Calculated properties

formula  space group  theory  unit cell volume (16 atoms) [Å³]
zinc tin sulfide (Zn3SnS4)  I-42m  GGA-PBEsol  353.3